[MS2] NbCoPb (space group F-43m): cell volume V (12 atoms) = 214.3 Å³
[PET-MAD-S 1.6 (machine-learned potential)] Y2ScGaN4 (space group Pmmm): cell volume V (8 atoms) = 102.6 Å³
[r2SCAN+rVV10] W2Au3P5 (space group Pmn21): cell volume V (Z = 4) = 630.4 Å³
[r2SCAN meta-GGA] shandite-type Rh3Tl2S2: cell volume V (hexagonal axes) = 394.6 Å³, number of formula units Z = 3, volume per atom = 18.79 Å³
[PET-OMat-S (machine-learned potential)] Ir2Co3 (space group I4/mmm): cell volume V = 123.5 Å³, number of formula units Z = 2
[r2SCAN meta-GGA] Ba6Ru3O12Cl2 (space group P-3m1): cell volume V (23 atoms) = 443.0 Å³, volume per atom = 19.26 Å³
[DFT (PBEsol)] Ti4C2GeAl (space group P-6m2): cell volume V = 106.5 Å³, number of formula units Z = 1
[r2SCAN meta-GGA] Mo2ReAlSi5 (space group I4mm): cell volume V = 241.2 Å³, number of formula units Z = 2